DFT results

Formula, Symmetry, System, Functional, Remark, Result
ordered CaMgGe0.5Si0.5, "P4mm, No. 99", Ge vacancy, r²SCAN with HSE06 band edges, further charges may be stable, transition level above valence band (+2/+1) 0.45 eV; transition level below conduction band (+2/+1) 0.04 eV; transition level above valence band (+1/0) 0.48 eV; transition level below conduction band (+1/0) 0.01 eV
Ca2SiB2O7, P-421m, Ge on B's site, r²SCAN with HSE06 band edges, -, transition level above valence band (+1/-1) 4.38 eV; transition level below conduction band (+1/-1) 3.34 eV; transition level above valence band (-1/-3) 6.06 eV; transition level below conduction band (-1/-3) 1.66 eV
ZnO (zinc oxide), "F-43m, No. 216", substitutional Cl on the O site, r²SCAN with HSE06 band edges, further charges may be stable, transition level above valence band (+1/0) 2.37 eV; transition level below conduction band (+1/0) 0.03 eV
NdBi2O4Br, "P4/mmm, No. 123", substitutional Zr on the Nd site, DFT-HSE06, further charges may be stable; 4f levels left out, transition level above valence band (+1/0) 2.14 eV; transition level below conduction band (+1/0) 0.00 eV
KAgHfTe2Se, P21/m, Ag vacancy, r²SCAN+rVV10 with HSE06 band edges, -, transition level above valence band (0/-1) 0.03 eV; transition level below conduction band (0/-1) 0.59 eV
Cs2HfF6, P-3m1, S on F's site, DFT-HSE06, further charges may be stable, transition level above valence band (+3/+1) 2.70 eV; transition level below conduction band (+3/+1) 6.88 eV; transition level above valence band (+1/0) 3.96 eV; transition level below conduction band (+1/0) 5.61 eV; transition level above valence band (0/-1) 5.35 eV; transition level below conduction band (0/-1) 4.23 eV
wurtzite cadmium telluride, -, substitutional Tb on the Cd site, DFT-HSE06, 4f levels left out, transition level above valence band (+1/0) 1.60 eV; transition level below conduction band (+1/0) 0.01 eV
Sc2CF2, P-3m1, S on F's site, r²SCAN+rVV10 with HSE06 band edges, -, transition level above valence band (0/-1) 0.06 eV; transition level below conduction band (0/-1) 1.80 eV
Ca3Ti2O7, Cmc21, interstitial Ti, DD-RSH-CAM, -, transition level above valence band (+4/+3) 4.32 eV
HfO2, Pca21, Sc on Hf's site, DFT-r2SCAN, the host may rearrange around Sc_Hf(+1), transition level above valence band (+1/0) -0.10 eV
Cd3BeTe4, I-42m, Li on Be's site, r²SCAN+rVV10 with HSE06 band edges, -, transition level above valence band (0/-1) 0.12 eV; transition level below conduction band (0/-1) 1.94 eV
Ta2O5, Cm, "O vacancy, site 2a at 0.32 0 0.16", DD-RSH-CAM, further charges may be stable, transition level above valence band (+2/0) 4.64 eV; transition level below conduction band (+2/0) 1.13 eV
RbNdMo2O8, Pbcn, Mg on Nd's site, DFT-HSE06, 4f levels left out, transition level above valence band (+1/0) 0.79 eV; transition level below conduction band (+1/0) 4.35 eV; transition level above valence band (0/-1) 1.09 eV; transition level below conduction band (0/-1) 4.04 eV
Cu2ZrTe3, "C2/m, No. 12", Cu interstitial, DFT-HSE06, -, transition level above valence band (+1/0) 0.24 eV; transition level below conduction band (+1/0) 0.06 eV
AgGeSbO5, "C2/c, No. 15", substitutional Si on the Sb site, r²SCAN with HSE06 band edges, further charges may be stable, transition level above valence band (0/-1) 1.20 eV; transition level below conduction band (0/-1) 0.90 eV
maricite-type AgMgVO4, -, "O vacancy, crystallographic site 4c, frac. coords. [0.38, 0.25, 0.71]", r²SCAN with HSE06 band edges, further charges may be stable, transition level above valence band (+1/0) 2.00 eV; transition level below conduction band (+1/0) 1.82 eV; transition level above valence band (0/-1) 3.28 eV; transition level below conduction band (0/-1) 0.53 eV
Cs3Al2Sb3, "P21/m, No. 11", "Sb vacancy, at (0.68, 0.25, 0.27) on a 2e lattice site", DD-RSH-CAM, further charges may be stable, transition level above valence band (+3/+2) 0.11 eV; transition level below conduction band (+3/+2) 1.35 eV; transition level above valence band (+2/+1) 0.15 eV; transition level below conduction band (+2/+1) 1.30 eV
sphene (calcium titanium silicate), "C2/c, No. 15", "O vacancy, at (0, 0.07, 0.25) on a 4e lattice site", r²SCAN with HSE06 band edges, further charges may be stable, transition level above valence band (+2/+1) 3.82 eV; transition level below conduction band (+2/+1) 0.87 eV
Cu2Ga2SeS3, C2, "S vacancy, site 4c at 0.25 0.24 0.25", r²SCAN with HSE06 band edges, further charges may be stable, transition level above valence band (0/-1) 1.46 eV; transition level below conduction band (0/-1) 0.47 eV; transition level above valence band (-1/-2) 1.78 eV; transition level below conduction band (-1/-2) 0.15 eV
Ca2Al2O5 (dicalcium aluminate), "Ima2, No. 46", "O vacancy, crystallographic site 8c, frac. coords. [0.01, 0.75, 0.24]", DFT-HSE06, further charges may be stable, transition level above valence band (+2/+1) 3.02 eV; transition level below conduction band (+2/+1) 2.33 eV; transition level above valence band (+1/0) 3.72 eV; transition level below conduction band (+1/0) 1.63 eV
AlVO4 (aluminum vanadate), "P-1, No. 2", "substitutional Mg on the Al site, Wyckoff 2i, at 0.46 0.38 0.71 in direct coordinates", DFT-HSE06, further charges may be stable, transition level above valence band (+1/0) 0.28 eV; transition level below conduction band (+1/0) 4.44 eV; transition level above valence band (0/-1) 0.75 eV; transition level below conduction band (0/-1) 3.96 eV
Bi10Mo3O24, "C2, No. 5", "substitutional N on the O site, crystallographic site 4c, frac. coords. [0.18, 0.14, 0.84]", DFT-HSE06, further charges may be stable, transition level above valence band (+2/-1) 1.22 eV; transition level below conduction band (+2/-1) 2.60 eV
ordered AgAlTe1.5Se0.5, "C2, No. 5", Se on the Al site, DFT-HSE06, further charges may be stable, transition level above valence band (+1/0) 0.38 eV; transition level below conduction band (+1/0) 1.69 eV; transition level above valence band (0/-1) 0.74 eV; transition level below conduction band (0/-1) 1.33 eV; transition level above valence band (-1/-3) 1.69 eV; transition level below conduction band (-1/-3) 0.37 eV
TmOI (thulium oxyiodide), "P4/nmm, No. 129", Tm vacancy, DFT-HSE06, 4f levels left out, transition level above valence band (-2/-3) 0.80 eV; transition level below conduction band (-2/-3) 3.48 eV
HgCd3Se4, Pmn21, "Se on Cd's site, site 2a at 0 0.83 0.5", r²SCAN+rVV10 with HSE06 band edges, -, transition level above valence band (+2/+1) 0.20 eV; transition level below conduction band (+2/+1) 0.93 eV; transition level above valence band (+1/0) 0.40 eV; transition level below conduction band (+1/0) 0.73 eV
Te4O9, "R-3, No. 148", "Te vacancy, 18f lattice site located at 0.02, 0.28, 0.58", DD-RSH-CAM, further charges may be stable, transition level above valence band (+3/+2) 0.95 eV; transition level below conduction band (+3/+2) 3.50 eV; transition level above valence band (+2/+1) 1.03 eV; transition level below conduction band (+2/+1) 3.42 eV; transition level above valence band (+1/0) 2.17 eV; transition level below conduction band (+1/0) 2.28 eV
Ag2CdGeS4, Pmn21, Cr on Ge's site, DFT-HSE06, -, transition level above valence band (0/-1) 1.13 eV; transition level below conduction band (0/-1) 0.63 eV
BaIn2Se4, "Fddd, No. 70", "Ba vacancy, Wyckoff 8b, (x, y, z) = (0.12, 0.12, 0.62)", r²SCAN+rVV10 with HSE06 band edges, -, transition level above valence band (+2/0) 0.66 eV; transition level below conduction band (+2/0) 2.01 eV; transition level above valence band (-1/-2) 0.96 eV; transition level below conduction band (-1/-2) 1.71 eV
MgS, R3m, "P on S's site, site 3a at 0 0 0.31", DD-RSH-CAM, further charges may be stable, transition level above valence band (+3/+2) 1.26 eV; transition level below conduction band (+3/+2) 4.34 eV; transition level above valence band (+2/+1) 1.64 eV; transition level below conduction band (+2/+1) 3.96 eV; transition level above valence band (+1/0) 2.03 eV; transition level below conduction band (+1/0) 3.58 eV
Zn3BeTe4, P-43m, Te vacancy, r²SCAN+rVV10 with HSE06 band edges, further charges may be stable, transition level above valence band (+2/0) 0.80 eV; transition level below conduction band (+2/0) 1.98 eV; transition level above valence band (0/-2) 1.58 eV; transition level below conduction band (0/-2) 1.20 eV
α-strontium phosphate, -, O interstitial, r²SCAN with HSE06 band edges, further charges may be stable, transition level above valence band (+2/+1) 0.31 eV; transition level below conduction band (+2/+1) 7.13 eV; transition level above valence band (+1/0) 1.32 eV; transition level below conduction band (+1/0) 6.12 eV; transition level above valence band (0/-2) 3.40 eV; transition level below conduction band (0/-2) 4.04 eV
Y2(CN2)3 (yttrium carbodiimide), "R-3c, No. 167", substitutional Si on the N site, DFT-HSE06, further charges may be stable, transition level above valence band (+3/+1) 2.05 eV; transition level below conduction band (+3/+1) 3.18 eV; transition level above valence band (+1/0) 2.55 eV; transition level below conduction band (+1/0) 2.67 eV; transition level above valence band (0/-1) 3.11 eV; transition level below conduction band (0/-1) 2.11 eV